Computed values

Ru<sub>2</sub>InPb<sub>3</sub> [Fmmm, no. 69] / PBEsol (remark: doubtful: the cell and its end members may not have kept one structure) / formation energy referenced to the P4/mmm phases of RuIn<sub>2</sub> and RuPb<sub>2</sub>: 15.11 meV per atom
Sr2Au3In4Sn [P-4m2], 119Sn Mössbauer spectrum / r2SCAN / δ(Sn) relative to CaSnO<sub>3</sub> or SnO<sub>2</sub>: 2.22 mm/s / Sn quadrupole splitting: 1.09 mm/s / Sn-site V<sub>zz</sub>: -13.1 ×10²¹ V/m² / asymmetry parameter η of the Sn EFG tensor: 0.00
CaAu<sub>3</sub>HgBi [R3m, no. 160] / r2SCAN / ρ: 13.04 g cm⁻³ / signed distance to the hull of all other phases (positive above): 47 meV per atom / atomization energy per atom: 2.89 eV/atom / DOS(E<sub>F</sub>): 0.06 per eV per atom
SrZr(PO<sub>4</sub>)<sub>2</sub> [P-1, no. 2] / r2SCAN / c<sub>v</sub> at 298 K: 0.540 J/g·K
Na<sub>3</sub>BN<sub>2</sub> [P2<sub>1</sub>/c, no. 14] / r2SCAN / average Na vibrational frequency ω<sub>av</sub>: 194 1/cm / average B vibrational frequency ω<sub>av</sub>: 770 1/cm / average N vibrational frequency ω<sub>av</sub>: 477 1/cm
Bi<sub>2</sub>FeTiO<sub>6</sub> [P1, no. 1], for T = 300 K / r2SCAN+U / frequency below which phonons contribute 50% of κ<sub>L</sub> in 100 nm grains: 46 1/cm / frequency below which phonons contribute 90% of κ<sub>L</sub> in 100 nm grains: 237 1/cm
TiTaSi(111) surface [Fmmm, no. 69] / r2SCAN / r²SCAN adsorption energy E<sub>ads</sub> of molecularly adsorbed H<sub>2</sub>O: -1.12 eV
ScVCu<sub>4</sub>Zn<sub>2</sub> [P4/mmm, no. 123] / r2SCAN / compression modulus: 123 GPa
Ag<sub>2</sub>AuZn<sub>4</sub> [Cmmm, no. 65] / r2SCAN / second-order elastic constant C<sub>44</sub>: 26.8 GPa / second-order elastic constant C<sub>55</sub>: 39.0 GPa / second-order elastic constant C<sub>66</sub>: 60.3 GPa
CaAg2SiSTe3 [Cm] / r2SCAN / electron band mass: 0.22 m0
Sr<sub>2</sub>NiTaO<sub>6</sub> [I4/m, no. 87] / r2SCAN+U / maximum local spin magnetic moment μ<sub>spin</sub> within a sphere: 1.03 μB
Fr2TaI6 [I4/mmm] / HSE06 / largest sphere-integrated Ta moment magnitude: 0.69 μB